First-principles data

Within r2SCAN+rVV10, PbSc2Se4 (Cmcm) is found to have a unit-cell volume (28 atoms) of 684.3 Å³.

PdF2 (Pbcn) was studied in r2SCAN, where its unit-cell volume equals 165.2 Å³, its number of formula units Z equals 4 and its volume per atom equals 13.77 Å³.

Within PBE, LiAgSn (P6₃/mmc) is found to have a unit-cell volume of 121.3 Å³, a number of atoms in the cell of 6 and a volume per atom of 20.22 Å³.

Within SevenNet-l3i5 (machine-learned potential), Sr2RhZn (P21/m) is found to have a unit-cell volume of 231.5 Å³ and a number of atoms in the cell of 8.

Zr2TiPtSi4 (Pm) was studied in PBEsol, where its unit-cell volume (Z = 1) equals 128.8 Å³.

RaCaTi₂O₆ (Pm3̄m) was studied in r2SCAN+rVV10, where its unit-cell volume equals 490.8 Å³ and its number of atoms in the cell equals 40.

alpha-LiAlO2 (R-3m) was studied in r2SCAN, where its unit-cell volume (hexagonal axes) equals 95.88 Å³ and its number of atoms in the cell equals 12.

InTe (Cmc21) was studied in r2SCAN, where its unit-cell volume (Z = 8) equals 606.4 Å³.

NaBBr4 (I-42m) was studied in r2SCAN, where its unit-cell volume (12 atoms) equals 347.3 Å³ and its volume per atom equals 28.94 Å³.

Within r2SCAN+U+rVV10, YVI₅ (C2/m) is found to have a unit-cell volume of 1032 Å³ and a number of atoms in the cell of 28.

Re3Se4Te2 (P-3m1) was studied in r2SCAN+rVV10, where its unit-cell volume (Z = 1) equals 193.6 Å³.

Within r2SCAN+D4, Bi₂Se₃ (P2₁/c) is found to have a unit-cell volume of 576.2 Å³, a number of atoms in the cell of 20 and a volume per atom of 28.81 Å³.

Hf₂TiAlC₄ (Pmmm) was studied in vdW-DF-C09, where its unit-cell volume equals 90.64 Å³ and its number of atoms in the cell equals 8.

Within MACE-MPA-0 (machine-learned potential), palmierite-type Ba₃Nb₂O₈ (R3̄m) is found to have a unit-cell volume (hexagonal axes, 39 atoms) of 716.3 Å³.

tetragonal chalcocite (Cu₂S) was studied in PET-OMat-S (machine-learned potential), where its unit-cell volume (12 atoms) equals 177.2 Å³.

spinel GeSi₂N₄ was studied in GFN1-xTB (tight binding), where its unit-cell volume equals 530.0 Å³ and its number of formula units Z equals 8.

Fe₄AlGa₃Ge₄ (I4mm) was studied in r2SCAN, where its unit-cell volume equals 339.0 Å³ and its number of formula units Z equals 2.

CSi₂ (Cm) was studied in PBEsol, where its unit-cell volume (Z = 8) equals 312.4 Å³ and its volume per atom equals 13.02 Å³.

InBSb₂ (C222) was studied in r2SCAN, where its unit-cell volume equals 181.4 Å³ and its number of formula units Z equals 2.

MnIn (Pm3̄m) was studied in HSE06 (remark: not the ground state), where its unit-cell volume (2 atoms) equals 41.54 Å³ and its volume per atom equals 20.77 Å³.

Within HSE06, TaAu₂ (P6/mmm) is found to have a unit-cell volume (Z = 1) of 51.16 Å³.

Sc₂HfIr₂ (P3̄m1) was studied in PET-MAD-S 1.6 (machine-learned potential), where its unit-cell volume equals 99.17 Å³ and its number of formula units Z equals 1.

Within PBEsol, Hg₄Se₃S (P4̄3m) is found to have a unit-cell volume of 224.9 Å³ and a number of atoms in the cell of 8.

BaCuPbO₄ (I4mm) was studied in PET-MAD-S 1.6 (machine-learned potential), where its unit-cell volume equals 196.3 Å³, its number of atoms in the cell equals 14 and its volume per atom equals 14.02 Å³.